When scheelite-type YAsO4 is calculated with LDA, the Θ_D (elastic) is 563.5 K.
When orthorhombic WTaN2 [Imm2] is calculated with PBEsol, the Θ_D (elastic) is 570.8 K.
When orthorhombic NbYO4 [Cmc21] is calculated with HSE06, the Θ_D (elastic) is 516.2 K.
When orthorhombic Ru2MoTi3 [Cmmm] is calculated with PBEsol, the Θ_D (elastic) is 445.3 K.
When tetragonal LiRbS [P4/nmm] is calculated with PBEsol, the Θ_D (elastic) is 274.6 K.
When CrN [P-6m2] is calculated with r²SCAN, the Θ_D (elastic) is 993.9 K.
We ran PBEsol on Ca3ZnN2O [P4/mmm] and found that its Θ_D (elastic) is 522.4 K.
When TaSi2 [Fddd] is calculated with r²SCAN, the Θ_D (elastic) is 511.5 K. When TaSi2 (P6222) is measured, the Debye temperature is 465 K (calorimetric, low-temperature specific heat).
We ran PBEsol on tetragonal MgBa2S2Br2 [I4/mmm] and found that its Θ_D (elastic) is 226.9 K.
When orthorhombic Pt4ZrHfTi2La2 [C222] (on the lattice of La2Sc2HfZrPt4) is calculated with PBEsol, the Θ_D (elastic) is 220.0 K.
We ran optB88-vdW on tetragonal PoGa2S4 [I4/m] and found that its Θ_D (elastic) is 242.7 K.
We ran r²SCAN on Al6Ge5 [R-3c] and found that its Θ_D (elastic) is 432.0 K.
When VW3CN3 [Amm2] is calculated with PBEsol, the Θ_D (elastic) is 645.3 K.
We ran PET-OMAD-S (machine-learned potential) on orthorhombic In4NP2As [Pmm2] and found that its Θ_D (elastic) is 277.3 K.
We ran rigid-ion Morse (force field) on monoclinic SnMg2SiO6 [C2/m] and found that its Θ_D (elastic) is 493.6 K.
We ran LDA on trigonal WPtPbO6 [P312] and found that its Θ_D (elastic) is 295.5 K.